Computed values

Calculations on NaScTi2O6 [C2/c] with DFT (r2SCAN) yield a net moment per formula unit of 0.00 μB.
Calculations on Fe3 Ni4 [I4/mmm, tetragonal] with DFT (r2SCAN) yield a net moment per formula unit of 11.37 μB.
Calculations on MoTe2O7 [Pmn21] with r²SCAN+rVV10 yield a net moment per formula unit of 0.00 μB.
With DFT (r2SCAN), we obtain for Cs1 Fe1 P1 [P4/nmm, tetragonal] a net moment per formula unit of 0.00 μB.
Calculations on Mg1 Nb8 O28 Sn7 [C2, monoclinic] with hybrid DFT (HSE06) yield a net moment per formula unit of 0.00 μB.
Calculations on Y2AgI2 [P-3m1] with DFT (PBE) yield a net moment per formula unit of 0.00 μB.
Calculations on Al1 Ti6 Zn1 [P-6m2, hexagonal] with DFT (r2SCAN) (remark: the magnetic order is undecided) yield a net moment per formula unit of 0.00 μB.
With PBE+U, we obtain for Co3 Cs4 F12 Zn1 [C2, monoclinic] (remark: another spin order may be lower) a net moment per formula unit of 9.0 μB.